Computed values

With r2SCAN+rVV10, we obtain for a cubic PbTe(110)/trigonal BaZnO$_{2}$(10$\bar{1}$0) stack a work of separation per unit area of 0.884 J/m², a closest atomic contact across the interface of 2.33 Å and an interface dipole potential of 0.637 eV.

Calculations on C14H11N5 (P-1) with r2SCAN+rVV10 yield a DOS effective mass m$_{d}$* of the conduction band of 8.0 m_e, a conduction band effective density of states N$_{c}$ at room temperature of 5.7e+20 per cm³, a ΔE to next CB of 0.09 eV, an effective hole mass of 5.0 m_e, an effective hole mass for density of states calculations of 5.5 m_e and an effective density of states for holes at room temperature of 3.3e+20 per cm³.

With r²SCAN, we obtain for the (0001) face of shandite Co$_{3}$In$_{2}$S$_{2}$ (terminated by half a plane of In over S) a direction-averaged surface stress (tensile positive) of 0.7 N/m.

Calculations on D0a TaNi$_{3}$ with r²SCAN yield a mean energy for a set of vacant lattice sites of 1.78 eV.

With r2SCAN+rVV10, we obtain for Tl$_{2}$HfBr$_{2}$Cl$_{4}$ (C2/m) an electric field gradient (EFG) V$_{zz}$ at thallium nuclei of 3.28 ×10²¹ V/m², an asymmetry parameter of the electric field gradient at Tl of 0.34, an electric field gradient (EFG) V$_{zz}$ at hafnium nuclei of 12.4 ×10²¹ V/m², an asymmetry parameter of the electric field gradient at Hf of 0.08, a magnitude of the Hf quadrupole coupling constant of 1007 MHz and a highest NQR transition frequency for Hf of 216 MHz.

Calculations on a Mg substitutional on In (Mg$_\text{In}$) in CuInW$_{2}$O$_{8}$ (C2/c) with r2SCAN with HSE06 band edges yield an acceptor ionization energy (0/-) of 0.09 eV.

With r2SCAN+rVV10, we obtain for amorphous Ge40Te60 (remark: a learned potential made the glass; this method failed its lab check; its conductivities tend to be low) an AF thermal conductivity at 600 K of 0.157 W/(m·K).

Calculations on ILi2RbTe (I4mm) with r2SCAN + SOC yield a spin splitting ΔE$_{VB}$ of 0.00 meV, a CB spin splitting of 0.00 meV and a spin-splitting coefficient α for conduction electrons of 0.06 eV Å.

With r²SCAN, we obtain for Mg$_{3}$La$_{3}$Pt$_{2}$Pd (P$\bar{6}$2m) a V/N of 23.6 Å³/atom.

Calculations on Sr$_{5}$Ru$_{3}$H$_{16}$ (R3m) with HSE yield a calculated bandgap energy of 2.55 eV.

With r²SCAN, we obtain for a Mo$_{3}$Al/Al$_{2}$O$_{3}$ stack (remark: a learned potential made the glass; this method failed a lab check: effective work function on HfO₂) an effective work function of 3.854 eV.

With r²SCAN, we obtain for Ti$_{2}$BC (Cmcm) a ρ of 4.68 g/cm^3, an energy above the lowest-energy combination of other phases of 34 meV per atom, a cohesive energy (E$_{coh}$) of 6.74 eV atom⁻¹ and a total DOS at the Fermi energy of 0.36 per eV per atom.

With r²SCAN, we obtain for Sr$_{3}$TaN$_{3}$ (P6$_{3}$/m) an electron effective mass m* of 1.50 m_e.

With r2SCAN+rVV10 with HSE06 band edges, we obtain for a N-site vacancy (V$_\text{N}$) in C$_{11}$H$_{10}$Cu$_{2}$I$_{2}$N$_{2}$S (P$\bar{1}$) (Wyckoff position 2i (0.13, 0.42, 0.38), chemical potentials set by the decomposition products) (remark: further charges may be stable) a defect formation energy with E$_{F}$ halfway between the VBM and CBM of 1.40 eV.

With r2SCAN+rVV10, we obtain for C11H13ClF3N3O4S3 (Cc) a mean Bader basin volume V$_{Bader}$ of C of 8.6 Å³, a mean Bader basin volume V$_{Bader}$ of H of 5.4 Å³, a mean Bader basin volume V$_{Bader}$ of O of 17.9 Å³, a mean Bader basin volume V$_{Bader}$ of N of 13.6 Å³, a mean Bader basin volume V$_{Bader}$ of S of 11.7 Å³ and a mean Bader basin volume V$_{Bader}$ of Cl of 29.1 Å³.

Calculations on LaCoGaN (P4/nmm) with r²SCAN yield a largest local spin moment inside an integration sphere of 0.45 μB.

Calculations on C12H17N3O2S (Pc) with r2SCAN+rVV10 yield a N 2p electron count per atom (filled states) of 3.5, a nitrogen 2p band centre (filled states only, valence band top at zero) of -5.47 eV, a S 3p electron count per atom (filled states) of 4.4 and a sulfur 3p band centre (filled states only, valence band top at zero) of -1.24 eV.

Calculations on Bi$_{3}$In$_{4}$S$_{10}$ (P$\bar{1}$) with r²SCAN yield a mean atoms-in-molecules (AIM) charge on Bi of 1.25 e, a mean atoms-in-molecules (AIM) charge on In of 1.44 e and a mean atoms-in-molecules (AIM) charge on S of -0.95 e.

Calculations on La$_{5}$Co$_{2}$B$_{6}$ (R$\bar{3}$m) with r²SCAN yield a reflectivity for light of wavelength 450 nm of 59 %, a reflectivity for light of wavelength 550 nm of 57 %, a reflectivity for light of wavelength 633 nm of 57 % and a reflectivity for light of wavelength 650 nm of 57 %.

With r²SCAN, we obtain for HfNiAu (Cmcm) a Hf 5d electron count per atom (filled states) of 3.2, an occupied Hf 5d band center relative to the Fermi level of -2.89 eV, a Ni 3d electron count per atom (filled states) of 8.9, an occupied Ni 3d band center relative to the Fermi level of -1.62 eV, an Au 5d electron count per atom (filled states) of 9.5 and an occupied Au 5d band center relative to the Fermi level of -5.64 eV.

With r2SCAN+U, we obtain for LiNbO3-type manganese metastannate (for T = 300 K) a κ$_{L}$,a of 11 W/(m·K), a lattice thermal conductivity along the b axis of 11 W/(m·K) and a κ$_{L}$ along c of 11 W/(m·K).

With r²SCAN, we obtain for AgGeF5 (C2/c) a one-dimensional rms displacement of Ag atoms at 298 K of 0.140 Å, a one-dimensional rms displacement of Ge atoms at 298 K of 0.111 Å and a one-dimensional rms displacement of F atoms at 298 K of 0.150 Å.

With r²SCAN, we obtain for VFeF$_{6}$ (R$\bar{3}$) (under biaxial strain of +1% in the (0001) plane) a lowest zone-centre optic mode frequency (negative when imaginary) of 110.8 cm⁻¹.

Calculations on C5H6N4OS (C2/c) with r2SCAN+rVV10 yield an E_above_hull of 126 meV per atom, a cohesive energy (E$_{coh}$) of 4.78 eV atom⁻¹ and a ρ of 1.66 g/cm^3.

With r2SCAN+rVV10, we obtain for a scheelite-type CaZnF$_{4}$(001)/kesterite Cu$_{2}$ZnSnS$_{4}$(100) stack a closest atomic contact across the interface of 1.94 Å.

With GGA-PBEsol, we obtain for Cs$_{2}$Ga$_{2}$As$_{2}$O (C2/m) a lowest zone-centre optic mode frequency (negative when imaginary) of 50.35 cm⁻¹.

Calculations on MgFeCr4O8 (F-43m) with HSE yield an enthalpy of formation of -2.37 eV atom⁻¹.

With RPA+ on HSE06's orbitals, we obtain for Si-vacancy-assisted migration of Si-site Bi in silicon carbide (SiC) (4H, q=+1, unpaired electrons: 2) (remark: The program warned of gap_may_close and lost_moment; this method missed its lab check) an energy barrier for diffusion within the (0 0 1) plane of 6.98 eV.

When Ta2Se3 (Mo2S3 type, P21/m) is measured, the density is 10.04 g/cm³ (X-ray density, X-ray diffraction). Calculations on Ta$_{2}$Se$_{3}$ (P2$_{1}$/m) (spin polarization neglected) with r2SCAN+rVV10 yield a ρ of 9.97 g/cm^3, a cohesive energy (E$_{coh}$) of 5.83 eV atom⁻¹ and a total DOS at the Fermi energy of 0.376 per eV per atom.

Calculations on CdBr$_{2}$·2H$_{2}$O (C2/m) with r2SCAN+rVV10 yield a DOS effective mass m$_{d}$* of the conduction band of 0.34 m_e, a conduction band effective density of states N$_{c}$ at room temperature of 4.9e+18 per cm³, a ΔE to next CB of 2.60 eV, an effective hole mass of 1.3 m_e, an effective hole mass for density of states calculations of 5.1 m_e and an effective density of states for holes at room temperature of 2.9e+20 per cm³.

With r²SCAN, we obtain for Na$_{2}$Mg$_{2}$P$_{3}$O$_{9}$N (P2$_{1}$3) a one-dimensional rms displacement of Na atoms at 298 K of 0.137 Å, a one-dimensional rms displacement of Mg atoms at 298 K of 0.082 Å, a one-dimensional rms displacement of P atoms at 298 K of 0.070 Å, a one-dimensional rms displacement of O atoms at 298 K of 0.095 Å and a one-dimensional rms displacement of N atoms at 298 K of 0.074 Å.

With r²SCAN, we obtain for SrCu$_{4}$Zn$_{9}$ (I4/mcm) an unscreened intraband plasma energy of 4.56 eV, a smallest eigenvalue of the unscreened plasma frequency tensor of 4.50 eV, a lowest plasmon energy of 11.73 eV, a Q$_{LSP}$ (−ε′/ε″) at 633 nm of 0.63, an α$_{s}$ (opaque sample) of 28 % and a T$_{vis}$ of a 10 nm film of 24 %.